Simulation summary

ZrRhSb in F-43m
functional: r²SCAN
unit-cell volume (12 atoms): 249.6 Å³

LaYSc2O6 in R3
functional: MACE-MPA-0 (machine-learned potential)
unit cell volume (hexagonal axes): 445.1 Å³
number of formula units Z: 3

LuAuGe in P63mc
functional: GGA-PBE
conventional cell volume: 122.9 Å³
number of atoms in the cell: 6

chalcopyrite AgGaTe2
functional: r²SCAN
conventional cell volume (Z = 4): 491.2 Å³

L12 ZrPt3 in Pm-3m
functional: revTPSS
volume of the unit cell (Z = 1): 64.05 Å³

Zn8S7Se in P3m1
functional: r²SCAN+rVV10
unit-cell volume: 315.6 Å³
number of formula units Z: 1

Rb2As3 in Fmmm
functional: r²SCAN
cell volume (Z = 8): 1432 Å³
volume per atom: 35.80 Å³

Cs2CdSnSe4 in I-42m
functional: HSEsol
cell volume V: 519.5 Å³
number of atoms in the cell: 16
volume per atom: 32.47 Å³

MnZnGa4O8 in F-43m
functional: BEEF-vdW
unit cell volume (56 atoms): 620.3 Å³
volume per atom: 11.08 Å³

Ta2MoN5 in Cmcm
functional: r²SCAN
cell volume (32 atoms): 401.6 Å³

BaYAgS3 in Cmcm
functional: DFT-LDA
unit cell volume: 544.1 Å³
number of atoms in the cell: 24
volume per atom: 22.67 Å³

BaAgO2 in P4/mmm
functional: BEEF-vdW
cell volume (4 atoms): 70.34 Å³

CdCrO3(SO4) in P-1
functional: r²SCAN
unit-cell volume: 312.6 Å³
number of formula units Z: 2

monoclinic HfO2 in P21/c
functional: SevenNet-l3i5 (machine-learned potential)
unit-cell volume (Z = 4): 140.3 Å³

Zr2Ni2Ag in P4/mbm
functional: r²SCAN
unit cell volume: 164.7 Å³
number of atoms in the cell: 10

Sb3Te4 in P63/m
functional: PET-OMAD-S (machine-learned potential)
cell volume V: 438.7 Å³
number of atoms in the cell: 14